Sr2PtCuP2 (P-6m2) was studied in r2SCAN meta-GGA, where its Pt 5d PDOS per atom integrated over occupied states equals 9.2, its occupied Pt 5d band center relative to the Fermi level equals -3.42 eV, its Cu 3d PDOS per atom integrated over occupied states equals 9.8, its occupied Cu 3d band center relative to the Fermi level equals -3.04 eV, its P 3p PDOS per atom integrated over occupied states equals 4.4 and its occupied P 3p band center relative to the Fermi level equals -3.03 eV.

Li3AgSe2 (Ibam) was studied in r2SCAN meta-GGA, where its Ag 4d PDOS per atom integrated over occupied states equals 9.8, its occupied Ag 4d band centre relative to the VBM equals -3.47 eV, its Se 4p PDOS per atom integrated over occupied states equals 5.2 and its occupied Se 4p band centre relative to the VBM equals -1.75 eV.

Zn2Si2As3P (C2) was studied in r2SCAN meta-GGA, where its Zn 3d PDOS per atom integrated over occupied states equals 10, its occupied Zn 3d band centre relative to the VBM equals -6.94 eV, its Si 3p PDOS per atom integrated over occupied states equals 2.4, its As 4s PDOS per atom integrated over occupied states equals 1.6, its occupied As 4s band centre relative to the VBM equals -11.02 eV and its As 4p PDOS per atom integrated over occupied states equals 4.0.

Within r2SCAN meta-GGA, Sr7Y6SeF30 (R-3) is found to have an Y 4d PDOS per atom integrated over occupied states of 1.0, an occupied Y 4d band centre relative to the VBM of -4.79 eV, a Se 4p PDOS per atom integrated over occupied states of 4.8, an occupied Se 4p band centre relative to the VBM of -0.13 eV, a F 2p PDOS per atom integrated over occupied states of 5.7 and an occupied F 2p band centre relative to the VBM of -4.17 eV.

Sc4Ta2In3N3 (C2/c) was studied in r2SCAN meta-GGA, where its In 5p PDOS per atom integrated over occupied states equals 2.3, its occupied In 5p band center relative to the Fermi level equals -2.86 eV, its N 2p PDOS per atom integrated over occupied states equals 4.1 and its occupied N 2p band center relative to the Fermi level equals -5.38 eV.

Within r2SCAN+rVV10, KNaAg2Se2 (P-3m1) is found to have a K 3p PDOS per atom integrated over occupied states of 6.0, an occupied K 3p band centre relative to the VBM of -14.11 eV, an Ag 4d PDOS per atom integrated over occupied states of 9.8, an occupied Ag 4d band centre relative to the VBM of -4.09 eV, a Se 4p PDOS per atom integrated over occupied states of 5.1 and an occupied Se 4p band centre relative to the VBM of -2.60 eV.

LaPdGa5 (P4/mmm) was studied in r2SCAN meta-GGA, where its Ga 4s PDOS per atom integrated over occupied states equals 1.2, its occupied Ga 4s band center relative to the Fermi level equals -6.12 eV, its Ga 4p PDOS per atom integrated over occupied states equals 1.9 and its occupied Ga 4p band center relative to the Fermi level equals -3.33 eV.

AgInW2O8 (P2/c) was studied in r2SCAN meta-GGA, where its W 5d PDOS per atom integrated over occupied states equals 3.1, its occupied W 5d band centre relative to the VBM equals -5.11 eV, its O 2p PDOS per atom integrated over occupied states equals 4.8 and its occupied O 2p band centre relative to the VBM equals -3.58 eV.